First-principles data

Al2 As3 Ga2 N1 (space group P3m1, no. 156) was studied in SevenNet-0 (machine-learned potential), where its unit cell volume (8 atoms) equals 163.6 Å³.

GeSi7 (space group P-4m2) was studied in PBEsol, where its cell volume (8 atoms) equals 162.9 Å³.

NaLiLa2Hf4O12 (space group P1) was studied in PBEsol, where its cell volume V equals 257.5 Å³, its number of formula units Z equals 1 and its volume per atom equals 12.87 Å³.

Cu1 La1 Sc2 (space group P4mm, no. 99) was studied in r2SCAN+SOC, where its cell volume V equals 97.33 Å³, its number of formula units Z equals 1 and its volume per atom equals 24.33 Å³.

Lu2Ni12P7 (space group P-6) was studied in PBEsol, where its unit cell volume equals 248.2 Å³ and its number of formula units Z equals 1.

Within LDA, tetragonal RbTaO3 is found to have a cell volume V (5 atoms) of 63.62 Å³.

Within r2SCAN, Cu1 Fe2 Na1 S4 (space group Pmn21, no. 31) is found to have a cell volume of 323.4 Å³ and a number of atoms in the cell of 16.

GaAl5As6 (space group Pmm2) was studied in r2SCAN, where its cell volume V equals 274.4 Å³ and its number of formula units Z equals 1.

Within PET-MAD-S 1.6 (machine-learned potential), Au2 Hg1 S2 Sn1 Te2 (space group Fmm2, no. 42) is found to have a volume of the conventional unit cell (32 atoms) of 910.6 Å³ and a volume per atom of 28.46 Å³.

Within r2SCAN, B1 Mg1 Sc1 (space group P-3m1, no. 164) is found to have a unit-cell volume of 100.1 Å³, a number of atoms in the cell of 6 and a volume per atom of 16.68 Å³.

SnSSe (space group Cmc21) was studied in MACE-MPA-0+D3(BJ) (machine-learned potential), where its unit cell volume equals 286.4 Å³ and its number of formula units Z equals 4.

Within r2SCAN, Ba2HoCu4O8 (space group Cmmm) is found to have a unit cell volume of 401.1 Å³, a number of atoms in the cell of 30 and a volume per atom of 13.37 Å³.